Calculations on MnPtRhO6 (space group P-31c, no. 163) with r2SCAN meta-GGA yield a Fermi-level DOS including spin-orbit effects of 0.37 per eV per atom and a cohesive energy E_c including the spin-orbit interaction of 4.45 eV atom⁻¹. Calculations on CoInSn4 (space group C2/c, no. 15) with r2SCAN meta-GGA yield a Fermi-level DOS including spin-orbit effects of 0.42 per eV per atom.